When CuAu-ordered Ga<sub>0.5</sub>In<sub>0.5</sub>P is calculated with PBE+D3(BJ), the conventional cell volume (4 atoms) is 91.56 Å³.
When Sc<sub>2</sub>RhCoGa<sub>4</sub> [Amm2] is calculated with MACE-MPA-0 (machine-learned potential), the volume of the unit cell is 257.6 Å³, the number of atoms in the cell is 16 and the volume per atom is 16.10 Å³.
We ran r2SCAN meta-GGA on TiNbSn<sub>2</sub>Sb<sub>2</sub> [P4mm] and found that its conventional cell volume (Z = 1) is 131.4 Å³ and its volume per atom is 21.90 Å³.
When Ta<sub>2</sub>Pd<sub>4</sub>AgHg<sub>2</sub> [C2/m] is calculated with DFT (PBEsol), the unit cell volume is 295.7 Å³ and the number of formula units Z is 2.
We ran PET-OMat-S (machine-learned potential) on Ca<sub>2</sub>PdIn [Cmmm] (remark: doubtful: it relaxed to a cell whose proportions differ from the given one's by over 8%) and found that its unit cell volume is 202.3 Å³ and its number of formula units Z is 2.
When TaPtSe<sub>4</sub> [P2/m] is calculated with r2SCAN+D3(BJ), the conventional cell volume (6 atoms) is 136.1 Å³ and the volume per atom is 22.68 Å³.
We ran r2SCAN meta-GGA on Co2RhNi2Al5 [Amm2] and found that its unit cell volume (20 atoms) is 237.8 Å³ and its volume per atom is 11.89 Å³.
We ran r2SCAN meta-GGA on Cu5Ge [C2/m] and found that its volume of the unit cell is 289.9 Å³ and its number of formula units Z is 4.
We ran r2SCAN+U on MnVO<sub>4</sub> [C2/m] and found that its unit-cell volume is 285.6 Å³ and its number of atoms in the cell is 24.
We ran HSE06 hybrid DFT on Ag<sub>3</sub>Cu [Pmmn] and found that its volume of the conventional unit cell (8 atoms) is 131.4 Å³.
We ran DFT-LDA on RhPt<sub>5</sub> [C2/m] and found that its unit cell volume is 174.3 Å³ and its number of formula units Z is 2.
We ran r2SCAN meta-GGA on LaPt<sub>2</sub>Si<sub>3</sub> [I4/mmm] and found that its unit cell volume (24 atoms) is 440.9 Å³.